Calculated properties

r2SCAN meta-GGA gives tetragonal SrCo2GeAs [I4mm, tetragonal] a ρ × λ (worst axis) of 23.0 ×10⁻¹⁶ Ω m².

r2SCAN meta-GGA predicts that Pt9InSn2 [P4/mmm] has a ρ × λ (worst axis) of 26.2 ×10⁻¹⁶ Ω m².

r2SCAN meta-GGA predicts that La2Ag3Ga [Pmm2] has a ρ × λ (worst axis) of 22.1 ×10⁻¹⁶ Ω m².

r2SCAN meta-GGA predicts that Ti6RhSn2 [P-62m] has a ρ × λ (worst axis) of 56.3 ×10⁻¹⁶ Ω m².

r2SCAN meta-GGA predicts that tetragonal Sr2ZnSbO6 [I4/m, tetragonal] has a ρ × λ (worst axis) of 23.9 ×10⁻¹⁶ Ω m² and a current spin polarization of -100 %.

r2SCAN meta-GGA gives NiPtGa4 [P4/mmm] a ρ × λ (worst axis) of 10.1 ×10⁻¹⁶ Ω m².

r2SCAN meta-GGA predicts that monoclinic Li2AgNpS4 [P2/m, monoclinic] has a ρ × λ (worst axis) of 91.0 ×10⁻¹⁶ Ω m² and a current spin polarization of 76 %.

r2SCAN meta-GGA gives triclinic Pd2Al13 [P-1, triclinic] a ρ × λ (worst axis) of 13.1 ×10⁻¹⁶ Ω m².

r2SCAN meta-GGA predicts that tetragonal MgIn3Sn4 [P4/mmm, tetragonal] has a ρ × λ (worst axis) of 13.4 ×10⁻¹⁶ Ω m².

r2SCAN meta-GGA predicts that Pd8AlSe2 [C2/m] has a ρ × λ (worst axis) of 27.3 ×10⁻¹⁶ Ω m².

r2SCAN meta-GGA gives monoclinic MgCu6Al2 [C2/c, monoclinic] a ρ × λ (worst axis) of 12.5 ×10⁻¹⁶ Ω m².

r2SCAN meta-GGA gives tetragonal Ca2NbPt3Si4 [P-4m2, tetragonal] a ρ × λ (worst axis) of 130 ×10⁻¹⁶ Ω m².

r2SCAN meta-GGA gives orthorhombic Sr5ZnIn2 [Pbam, orthorhombic] a ρ × λ (worst axis) of 173 ×10⁻¹⁶ Ω m².

r2SCAN meta-GGA predicts that monoclinic MnFe6Al3 [P21/m, monoclinic] has a ρ × λ (worst axis) of 21.0 ×10⁻¹⁶ Ω m² and a current spin polarization of 83 %.

r2SCAN meta-GGA gives tetragonal Nb5Sb4 [I4/m, tetragonal] a ρ × λ (worst axis) of 31.2 ×10⁻¹⁶ Ω m².

r2SCAN meta-GGA predicts that hexagonal SrPdP [P-6m2, hexagonal] has a ρ × λ (worst axis) of 76.2 ×10⁻¹⁶ Ω m².

r2SCAN meta-GGA gives tetragonal LaRh2Sb2 [P4/nmm, tetragonal] a ρ × λ (worst axis) of 38.3 ×10⁻¹⁶ Ω m².

r2SCAN meta-GGA gives Sr3AgGa2 [Cmmm] a ρ × λ (worst axis) of 18.4 ×10⁻¹⁶ Ω m².

r2SCAN meta-GGA gives orthorhombic MgHf3N [Cmcm, orthorhombic] a ρ × λ (worst axis) of 54.2 ×10⁻¹⁶ Ω m².

r2SCAN meta-GGA gives orthorhombic BaIn3Sn [Imm2, orthorhombic] a ρ × λ (worst axis) of 130 ×10⁻¹⁶ Ω m².

r2SCAN meta-GGA predicts that tetragonal ordered ZrPdCuIn0.5Al0.5 [P-4m2, tetragonal] has a ρ × λ (worst axis) of 20.1 ×10⁻¹⁶ Ω m².

r2SCAN meta-GGA predicts that hexagonal Y5NiPb3 [P63/mcm, hexagonal] has a ρ × λ (worst axis) of 40.6 ×10⁻¹⁶ Ω m².

r2SCAN meta-GGA gives hexagonal UNbB4 [P6/mmm, hexagonal] a ρ × λ (worst axis) of 34.2 ×10⁻¹⁶ Ω m².

r2SCAN meta-GGA predicts that orthorhombic Ba6Pd2Pt [Pnnm, orthorhombic] has a ρ × λ (worst axis) of 78.5 ×10⁻¹⁶ Ω m².

r2SCAN meta-GGA predicts that orthorhombic Sr7Sn3N2 [Cmmm, orthorhombic] has a ρ × λ (worst axis) of 520 ×10⁻¹⁶ Ω m².

r2SCAN+rVV10 gives tetragonal La8Sb5Te [I-4, tetragonal] a ρ × λ (worst axis) of 30.9 ×10⁻¹⁶ Ω m² and a current spin polarization of -12 %.

r2SCAN meta-GGA predicts that monoclinic Sr3Cu4Al2 [C2/m, monoclinic] has a ρ × λ (worst axis) of 59.6 ×10⁻¹⁶ Ω m².

r2SCAN meta-GGA gives orthorhombic Zr6VRh5 [Immm, orthorhombic] a ρ × λ (worst axis) of 20.0 ×10⁻¹⁶ Ω m² and a current spin polarization of 15 %.

r2SCAN meta-GGA gives orthorhombic Sc2AuN [Cmcm, orthorhombic] a ρ × λ (worst axis) of 37.0 ×10⁻¹⁶ Ω m² and a current spin polarization of -18 %.

r2SCAN meta-GGA gives orthorhombic TiTaCr [Imma, orthorhombic] a ρ × λ (worst axis) of 15.0 ×10⁻¹⁶ Ω m².

r2SCAN meta-GGA predicts that orthorhombic BaCaCuGe2Si [Fmmm, orthorhombic] has a ρ × λ (worst axis) of 117 ×10⁻¹⁶ Ω m².

r2SCAN meta-GGA gives La2Zn3Sn3 [Pmmm] a ρ × λ (worst axis) of 18.6 ×10⁻¹⁶ Ω m².